With GGA-PBE, we obtain for KBH4 in P42/nmc a theoretical band-gap energy of 6.12 eV.
With r²SCAN, we obtain for Co₂CaB₂ in #139 a crystal density of 4.82 g/cm³, a crystal binding energy relative to isolated atoms of 5.13 eV atom⁻¹ and a Fermi-level density of states of 0.158 per eV per atom.
Calculations on BeMgSe₂ in #156 with MS2 yield a theoretical band-gap energy of 3.37 eV.
Calculations on Ga₂Pb₂S₅ in #119 with r²SCAN yield a total magnetic moment per atom of 0.00 Bohr magnetons per atom.